Calculated properties

Within r²SCAN's bands fitted to HSE06's (with spin-orbit coupling), K$_{2}$PtS$_{2}$ [Immm] (temperature: 600, bands: hse06, carriers: electrons, doping: 19) is found to have a HSE06+SOC band gap of the bands used of 2.42 eV.

BaMg2Sb2 [P-3m1] (temperature: 300, bands: hse06, carriers: electrons, doping: 19) was studied in r²SCAN's bands fitted to HSE06's (with spin-orbit coupling), where its HSE06+SOC band gap of the bands used equals 1.15 eV.

ZnBeGe2N4 [I-4] was studied in r²SCAN's bands fitted to HSE06's (with spin-orbit coupling), where its HSE06+SOC band gap of the bands used equals 3.82 eV.

Within r²SCAN's bands fitted to HSE06's (with spin-orbit coupling), Co$_{3}$Ge$_{3}$IrSn$_{3}$Te$_{6}$ [R$\bar{3}$] (temperature: 300, bands: hse06, carriers: electrons, doping: 19) is found to have a HSE06+SOC band gap of the bands used of 1.08 eV.

AlCu$_{2}$InS$_{3}$Se [P1] was studied in r²SCAN's bands fitted to HSE06's (with spin-orbit coupling), where its HSE06+SOC band gap of the bands used equals 1.88 eV.

Al$_{3}$As$_{4}$Ga [P$\bar{4}$3m] was studied in r²SCAN's bands fitted to HSE06's (with spin-orbit coupling), where its HSE06+SOC band gap of the bands used equals 1.80 eV.

Ag$_{2}$BeGeO$_{4}$ [Pc] (temperature: 300, bands: hse06, carriers: holes, doping: 19) was studied in r²SCAN's bands fitted to HSE06's (with spin-orbit coupling), where its HSE06+SOC band gap of the bands used equals 2.27 eV.

Within r²SCAN's bands fitted to HSE06's (with spin-orbit coupling), AsCd$_{4}$P$_{3}$ [P2$_{1}$] (temperature: 600, bands: hse06, carriers: holes, doping: 19) is found to have a HSE06+SOC band gap of the bands used of 0.99 eV.

Within r²SCAN's bands fitted to HSE06's (with spin-orbit coupling), RuSeTe [P2$_{1}$3] is found to have a HSE06+SOC band gap of the bands used of 1.09 eV.

Within r²SCAN's bands fitted to HSE06's (with spin-orbit coupling), Hg2Cd2ZnTe5 [C2] (temperature: 900, bands: hse06, carriers: holes, doping: 19) is found to have a HSE06+SOC band gap of the bands used of 0.72 eV.

AlGaSb$_{2}$ [R3m] was studied in r²SCAN's bands fitted to HSE06's (with spin-orbit coupling), where its HSE06+SOC band gap of the bands used equals 0.76 eV.

BaMg2O3 [Immm] was studied in r²SCAN's bands fitted to HSE06's (with spin-orbit coupling), where its HSE06+SOC band gap of the bands used equals 4.71 eV.

CuZn2GaS4 [I-42m] was studied in r²SCAN's bands fitted to HSE06's (with spin-orbit coupling), where its HSE06+SOC band gap of the bands used equals 2.63 eV.

Within r²SCAN's bands fitted to HSE06's (with spin-orbit coupling), PtS$_{2}$ [P$\bar{3}$m1] is found to have a HSE06+SOC band gap of the bands used of 0.77 eV.

Within r²SCAN's bands fitted to HSE06's (with spin-orbit coupling), Cu3Au3Nb2Se8 [R3m] (temperature: 600, bands: hse06, carriers: holes, doping: 19) is found to have a HSE06+SOC band gap of the bands used of 1.85 eV.